Simulation summary

Crystal  Symmetry  Method  Remark  Total spin moment [μB per formula unit]
CsNdRu<sub>4</sub>As<sub>4</sub>  No. 123  DFT (PBEsol)  4f moments left out  0.00
CuAl<sub>3</sub>As<sub>2</sub>Se<sub>2</sub>  No. 115  hybrid DFT (HSE06)  -  0.00
Fe<sub>3</sub>VO<sub>6</sub>  No. 5  r2SCAN+U  -  2.0
Rb2C6H  R-3m  DFT (PBE)  -  0.00
CuFeSe<sub>2</sub>  No. 111  r2SCAN+D3  D3 may have made this false; in its own antiferromagnetic order  0.00
CoFe  Pm-3m  DFT (PBE)  -  4.36
CsRbSrSi<sub>4</sub>  No. 198  DFT (r2SCAN)  -  0.00
Gd3SiSe2  Immm  r2SCAN+rVV10  -  0.00
Sc4In2N3  R-3m  DFT (r2SCAN)  -  0.00
TaBO4  I41/amd  DFT (r2SCAN)  -  0.00
CrNpF<sub>6</sub>  No. 12  r2SCAN+U  -  0.00
Sr16PtSn7O32  P2/m  r2SCANh  -  0.00
Sr<sub>8</sub>Y<sub>3</sub>Cu<sub>8</sub>FeNb<sub>4</sub>O<sub>32</sub>  No. 44  r2SCAN+U  the magnetic order is undecided  5.00
PtScO<sub>4</sub>  No. 109  DFT (r2SCAN)  -  1.00
SrFe2HfO6  R32  DFT (LDA)  another spin order may be lower  5.90
NbO(PO<sub>4</sub>)  No. 12  DFT (r2SCAN)  -  0.00